Calculated properties

Compound  Symmetry  Case  Theory  Remark  Result  experiment
BaNiP2O7  P-1  -  HSE06 hybrid DFT  -  computed E_g (direct) 5.14 eV  -
BaSr3Ge2  Pmc21  -  GW (G0W0 from r2SCAN)  -  computed band gap E_g 0.64 eV  -
tetragonal TiTaSb(100) slab  I4/mmm  slab thickness = 4.0 Å  DFT (PBEsol)  -  computed band gap E_g 0.00 eV  -
amorphous Ta52Ti48 oxide  -  -  r2SCAN+rVV10  a learned potential made the glass  κ_min (Cahill-Pohl, 300 K) 0.90 W/(m·K); high-T Cahill-Watson-Pohl minimum thermal conductivity 1.0 W/(m·K); longitudinal speed of sound 4.69 km/s; transverse sound velocity 2.54 km/s  -
tetragonal Tb2Mg  I4/mmm  -  r2SCAN meta-GGA  -  absorptive part of the interband relative permittivity at 3 eV 9.5; absorptive part of the interband relative permittivity at 5 eV 3.7  -
cubic CoSn  Pm-3m  -  LDA+SOC  -  density of electronic states g(E) within roughly 0.2 eV on either side of the Fermi level 1.067 states/eV per atom; average v_F 2.400 10⁵ m/s; highest spin magnetic moment among all atomic sites 0.541 Bohr magnetons  -
orthorhombic La3Cu4Sn4(011) slab  Immm  -  r2SCAN meta-GGA  -  surface formation energy 0.89 J/m²  -
ZrAl3–AlSb(001) interface  -  -  r2SCAN meta-GGA  -  γ_int 1.26 J/m²  -
tetragonal CaRu2B2  I4/mmm  -  r2SCAN meta-GGA  -  D_calc 5.65 g/cc; energy relative to the most stable decomposition products -19 meV/atom; E_coh per atom 5.83 eV atom⁻¹; DOS at E_F 0.36 per eV per atom  -
wurtzite CdTe  P63mc  -  r2SCAN shifted to the HSE06 gap with spin–orbit coupling  -  n(E ⊥ c) at 589 nm 2.97; real part of the refractive index for E ∥ c at 589 nm 3.00  CdTe (F-43m): refractive index = 2.67 (below the gap), refractive index = 2.6 (approximate)
trigonal In2AlAs2Sb  P-3m1  -1% biaxial strain parallel to (0001)  DFT (PBEsol)  -  volume 22.4 Å³ per atom  -
BaAl2SiSe6  P1  +2.4% biaxial strain in the (010) plane  MACE-MPA-0 (machine-learned potential)  -  E_strained − E_unstrained 4.865 meV/atom; ⟨σ_∥⟩ (tension positive) 1.131 GPa  -
triclinic CsHS2O7  P-1  -  r2SCAN meta-GGA  -  maximum phonon wavenumber 2874 1/cm; zone-center wavenumber ν_LO of the highest longitudinal mode 2874 1/cm; average phonon frequency 587 1/cm; Θ_D from the first moment of the phonon DOS 1126 K; largest gap in the vibrational density of states (VDOS) 1361 1/cm; phonon zero-point energy E_ZP 109.1 meV/atom  -
BaLa2Ni  R3m  -  r2SCAN meta-GGA  -  resistivity–mean free path product along the worst axis 47.4 ×10⁻¹⁶ Ω m²; transport spin polarisation -8 %  -
cubic FrLa3F10  Fm-3m  -  r2SCAN meta-GGA  -  ΔE_hull 8 meV/atom; D_calc 5.73 g/cc; formation enthalpy with spin-orbit coupling -4.258 eV atom⁻¹  -
Cu2Au12Zn5  C2/m  -  r2SCAN meta-GGA  -  density of states at the Fermi energy 0.29 per eV per atom  -
monoclinic potassium tetrafluorocobaltate(II)  C2/m  -  r2SCAN+U  -  mean vibrational wavenumber of the K sublattice 129 1/cm; mean vibrational wavenumber of the Co sublattice 233 1/cm; mean vibrational wavenumber of the F sublattice 239 1/cm  -
ZrTiVS6  Cm  on the lattice of ZrTiVSe6  rVV10  -  density of electronic states g(E) within roughly 0.2 eV on either side of the Fermi level 0.356 states/eV per atom; near-E_F spin polarization 99.16 %; highest spin magnetic moment among all atomic sites 0.999 Bohr magnetons  -
amorphous Si29B27Al25Ge19 oxide  -  -  r2SCAN meta-GGA  a learned potential made the glass  ε(0) 5.216  -
monoclinic LiSbS  P2_1/m  -  MACE-MPA-0 (machine-learned potential)  -  enthalpy of formation -0.73 eV atom⁻¹  -
trigonal KPbNpCl6  P-31c  -  r2SCAN+rVV10 shifted to the HSE06 gap  -  optical absorption edge at 1 μm⁻¹ (direct transitions only) 4.71 eV; computed onset–gap separation (E_onset − E_gap) 0.92 eV; optical absorption edge at 10 μm⁻¹ (direct transitions only) 5.18 eV; direct absorption coefficient at 589 nm 0.00 per μm; ideal PCE at 0.5 μm absorber thickness (direct transitions only) 0.0 %  -
Co2NiCuIn4  Pmm2  -  r2SCAN meta-GGA  -  net spin moment 0.25 μB/atom  -
tetragonal Mo4FeB3  I4/mcm  -  r2SCAN meta-GGA  -  logarithmic derivative of the magnetic moment with respect to volume 1.46; K 296 GPa  -
monoclinic AgCuSnTe3  P2_1/m  -  r2SCAN+D3(BJ)-ATM+SOC  -  density of electronic states g(E) within roughly 0.4 eV on either side of the Fermi level 0.469 states/eV per atom  -